Computed values

Be2NiAl2GeO8 (space group Pmc21) by r2SCAN+U → net magnetic moment per formula unit 0.00 μB
orthorhombic RbZnAuTe2 (space group Cmme) by DFT-HSE06 → net magnetic moment per formula unit 0.00 μB
monoclinic VOF2 (space group C2/c) by AM05 (remark: another spin order may be lower) → net magnetic moment per formula unit 1.0 μB
tetragonal Na4Mn4PAs3 (space group P4mm) by DFT-PBE → net magnetic moment per formula unit 0.00 μB
orthorhombic NaBiTi2O6 (space group Amm2) by r2SCAN+rVV10 → net magnetic moment per formula unit 0.00 μB
ZnAl2GeN4 (space group I-4) by DFT-HSE06 → net magnetic moment per formula unit 0.00 μB
monoclinic Fe3Co5 (space group Pm) by AM05 (remark: another spin order may be lower) → net magnetic moment per formula unit 15.62 μB
BaSeS (space group Cc) by vdW-DF-cx → net magnetic moment per formula unit 0.00 μB
tetragonal ZrPd2Co (space group P4/mmm) by SCAN+rVV10 → net magnetic moment per formula unit 0.80 μB
triclinic ZrTiMo2O10 (space group P-1) by r2SCAN+rVV10 → net magnetic moment per formula unit 0.00 μB
monoclinic AgCrZrTe4 (space group P2/m) by DFT-PBEsol (remark: another spin order may be lower) → net magnetic moment per formula unit 2.96 μB
Co2IrNi3Ga2 (space group P-4m2) by DFT-r2SCAN (remark: another spin order may be lower) → net magnetic moment per formula unit 4.61 μB
FeCrSi2 (space group P21) by DFT-PBEsol (remark: other calculations of this phase find no net moment) → net magnetic moment per formula unit 0.65 μB
CuFeO3 (space group R-3) by PBE0 → net magnetic moment per formula unit 3.0 μB
tetragonal Fe2PCl (space group P-4m2) by DFT-PBE (remark: another spin order may be lower) → net magnetic moment per formula unit 4.06 μB
orthorhombic IrRh2Fe3Pd2 (space group Fmmm) by DFT (LDA) (remark: another spin order may be lower) → net magnetic moment per formula unit 10.10 μB
monoclinic Ho2MgZrO6 (space group P21/c) by DFT-HSE06 (remark: 4f moments left out) → net magnetic moment per formula unit 0.00 μB
rhombohedral Rh3PdPt3 (space group R-3) by DFT-r2SCAN → net magnetic moment per formula unit 4.24 μB
orthorhombic Ca2Pd2Ag (space group Immm) by DFT-r2SCAN → net magnetic moment per formula unit 0.00 μB
monoclinic Ti4TaNbO13 (space group P2/m) by DFT-r2SCAN → net magnetic moment per formula unit 0.00 μB
ZrFeCoGa (space group F-43m) by DFT-r2SCAN → net magnetic moment per formula unit 0.00 μB
monoclinic Ba(OCN)2 (space group P21/m) by DFT-PBE → net magnetic moment per formula unit 0.00 μB
monoclinic V2F7 (space group C2/c) by r2SCAN+U → net magnetic moment per formula unit 0.00 μB
LaGdSi2I2 (space group P3m1) by r2SCAN+rVV10 → net magnetic moment per formula unit 0.00 μB